DFT (PBEsol) predicts that a Sb atom occupying a Si lattice site (Sb$_{\mathrm{Si}}$) (next to 3 Ru, 4 Sc and 2 Ti) in Sc$_{2}$TiRu$_{3}$Si$_{3}$ (Cm, monoclinic) (sublattice concentration 1/9) (remark: doubtful: it relaxed to a cell whose proportions differ from the given one's by over 8%) has a substitution energy of 1.00 eV.
r2SCAN with HSE06's shift predicts that amorphous Ge25As22Se53 (remark: a learned potential made the glass) has a refractive index at 1550 nm of 2.824.
r2SCAN with HSE06 band edges predicts that O vacancy in Rh2O3 (Pbcn) (site 4c at 0 0.55 0.25, in the growth that favours it most) (remark: further charges may be stable) has a formation energy with Fermi level in mid gap of 1.41 eV.
r2SCAN meta-GGA predicts that KMoSbO$_{6}$ (Ima2, orthorhombic) has an energy above hull of 0.0 meV/atom, a cohesive energy of 4.85 eV/atom, a density of 4.19 g/cm³ and a formation energy with spin-orbit coupling of -1.952 eV/atom.
r2SCAN meta-GGA predicts that orthorhombic ZnGeN2 (Pna21) (at 300 K) has a cubic forces at classical thermal displacements percent of harmonic of 14, a four phonon percent of heat carrying phonons scattering of 4 and a tunnelling percent of conductivity of 0.00.
SevenNet-l3i5 (machine-learned potential) predicts that a neutral Sr interstitial in Sr2Cu4ZnSi3 (P-4m2) (30-atom cell, from the pure elements) has a formation energy of 3.49 eV.
r2SCAN meta-GGA gives Sc3ZrRh (C2/m) an electrons per atom (filled shells, Sc 3d) of 1.8, a band centre from the Fermi level (filled shells, Sc 3d) of -1.52 eV, an electrons per atom (filled shells, Zr 4d) of 3.3, a band centre from the Fermi level (filled shells, Zr 4d) of -1.02 eV, an electrons per atom (filled shells, Rh 4d) of 8.4 and a band centre from the Fermi level (filled shells, Rh 4d) of -2.90 eV.
r2SCAN meta-GGA predicts that MnNi$_{4}$Ga (C2/m, monoclinic) has an electrons per atom (filled shells, Ga 4p) of 2.8 and a band centre from the Fermi level (filled shells, Ga 4p) of -4.14 eV.
DFT-LDA predicts that InAl$_{3}$As$_{4}$ (I$\bar{4}$2m, tetragonal) has a computed band gap of 1.16 eV.
r2SCAN meta-GGA predicts that Lu$_{3}$HfZn$_{2}$Al$_{6}$ (R3m, rhombohedral) has a volume of 18.2 Å³/atom.
r2SCAN+rVV10 gives the (001) surface of Cd2SnSiAs4 (I-4) (ending in half a plane of As over CdSn, from the bulk band edges) a surface ionization energy of 5.16 eV.
r2SCAN meta-GGA predicts that interstitial Ni (Ni$_{\mathrm{i}}$) diffusion in boron nitride (BN) (F$\bar{4}$3m, cubic) (zinc-blende, doubly positive, unpaired electrons: 2) has a migration barrier (in all three dimensions) of 1.27 eV.
r2SCAN meta-GGA predicts that MgTi4N2 (Cmcm) has a density of 4.44 g/cm³, an energy above competing phases of 225 meV/atom, a cohesive energy of 5.31 eV/atom and a states at Fermi level of 0.39 per eV per atom.
r2SCAN meta-GGA gives BaPd$_{4}$Pt (Cmmm, orthorhombic) a mean Bader basin volume (Ba) of 23.2 Å³, a mean Bader basin volume (Pd) of 17.9 Å³ and a mean Bader basin volume (Pt) of 20.9 Å³.
r2SCAN meta-GGA predicts that RbSe$_{3}$Br (R3m, rhombohedral) has a computed smallest direct gap of 1.314 eV.
r2SCAN meta-GGA gives La$_{2}$PtAg (P4/mmm, tetragonal) a mean Bader basin volume (La) of 22.7 Å³, a mean Bader basin volume (Pt) of 29.4 Å³ and a mean Bader basin volume (Ag) of 29.4 Å³.
r2SCAN+rVV10 with HSE06 band edges gives P$\bar{3}$m1 MgO$_{2}$H$_{2}$(0001) covered by Fm$\bar{3}$m tantalum nitride (100) (remark: this method failed a lab check: a barrier's change between two metals on one substrate) an electron barrier of 2.82 eV and a hole barrier of 3.73 eV.
HSE06 hybrid DFT gives the K$_{3}$Co$_{2}$F$_{7}$ (311) surface (C2, monoclinic) (top layer KF, then Co and 2 F, from the bulk band edges) a surface ionization energy of 6.36 eV.
r2SCAN meta-GGA predicts that Zr$_{4}$Co$_{3}$Ge (Pm, monoclinic) has a log moment slope with log volume of 4.40 and a hydrostatic bulk modulus of 124 GPa.
r2SCAN+rVV10 gives BiInTe (Pnma, orthorhombic) (at 300 kelvin) a median speed (heat carriers along the best direction) of 0.95 km/s and a median lifetime (heat carriers along the best direction) of 37 ps.
r2SCAN+rVV10 gives BaLaCuTe$_{3}$ (P2$_{1}$/m, monoclinic) an electron effective mass of 0.50 m_e.
r2SCAN+U and HSE06 predicts that Cr$_{3}$W(PO$_{4}$)$_{6}$ (P1, triclinic) (remark: signs depend on the cell's orientation) has a piezoelectric strain coefficient (d31) of -3.5 pC/N, a piezoelectric strain coefficient (d32) of 0.4 pC/N, a piezoelectric strain coefficient (d33) of 2.1 pC/N, a piezoelectric strain coefficient (d34) of 3.2 pC/N, a piezoelectric strain coefficient (d35) of 4.1 pC/N and a piezoelectric strain coefficient (d36) of -0.2 pC/N.
HSE06+D3(BJ) predicts that PSeCl (P21/m) has an onset of strong absorption (10 per μm) of 2.548 eV, a reflectance at 589 nm of 29.96 %, a refractive index at 589 nm of 3.404, an extinction coefficient at 589 nm of 0.212, a refractive index at 193 nm of 1.572 and an extinction coefficient at 193 nm of 2.257.
r2SCAN meta-GGA predicts that Ca2Ni2Zn3 (C2/m) has a plasma frequency of 4.39 eV, a rms Fermi velocity of 5.08 ×10⁵ m/s, a resistivity times mean free path of 13.9 ×10⁻¹⁶ Ω m², a lowest plasma frequency of 3.15 eV, a highest plasma frequency of 4.91 eV and a resistivity times mean free path along best axis of 11.4 ×10⁻¹⁶ Ω m².